Computed values

| crystal | space group | case | functional | cutoff frequency for 50% of the phonon heat transport [cm^-1] | cutoff frequency for 90% of the phonon heat transport [cm^-1] |
|---|---|---|---|---|---|
| BaMgAsF | P4/nmm | at 600 K | r2SCAN meta-GGA | 55 | 232 |
| CaScAlSiO6 | C2 | at 600 K | r2SCAN meta-GGA | 82 | 281 |
| VMoO₅ (vanadyl molybdate) | Cm | at 600 K | r²SCAN+U | 75 | 338 |
| PbB₄O₇ (lead tetraborate) | Pmn2₁ | at 300 K | r2SCAN meta-GGA | 167 | 446 |
| KYCu2O4 | P4/mmm | at 300 K | r2SCAN meta-GGA | 88 | 270 |
| calcium lanthanum gallium oxide (CaLaGaO₄) | Pnma | at 600 K | r2SCAN meta-GGA | 54 | 158 |
| Na4Al3Si3O12Cl | P-43n | at 600 K | r2SCAN meta-GGA | 45 | 187 |
| magnesium manganese tungsten oxide (Mg₂MnWO₆) | R3 | at 600 K | r²SCAN+U | 62 | 154 |
| 6H-zinc selenide | - | at 300 K | r2SCAN meta-GGA | 42 | 102 |
| CrZrO4 | P2/c | at 600 K | r²SCAN+U | 100 | 371 |
| CaBiRuO6 | P-31c | at 600 K | r2SCAN meta-GGA | 54 | 170 |
| BaMgPF | P4/nmm | at 300 K | r2SCAN meta-GGA | 55 | 215 |